DFT results

According to r2SCAN meta-GGA, BaMg2P2 in P-3m1, No. 164 has a net magnetic moment of 0.00 μB/formula unit.
At the r2SCAN meta-GGA level, Zr4CuN2 in Cmcm, No. 63 shows a net magnetic moment of 0.00 μB/formula unit.
According to r2SCAN meta-GGA, Li2CaMgAl2N4 in P2_1, No. 4 has a net magnetic moment of 0.00 μB/formula unit.
At the r2SCAN meta-GGA level, Pd2PtAl6 in I4/mcm, No. 140 shows a net magnetic moment of 0.00 μB/formula unit.
At the HSE06 hybrid DFT level, Li3Ba2NbN4 in C2/c, No. 15 shows a net magnetic moment of 0.00 μB/formula unit.
According to r2SCAN meta-GGA, TiMo in Pm-3m has a net magnetic moment of 0.00 μB/formula unit.
At the r2SCAN meta-GGA level, Cs2Zr6TiTa2C6Bi4 in R-3 (remark: the magnetic order is undecided) shows a net magnetic moment of 0.98 μB/formula unit.
According to PBEsol+SOC, FeZn5 in R32, No. 155 (remark: not the ground state) has a net magnetic moment of 1.71 μB/formula unit.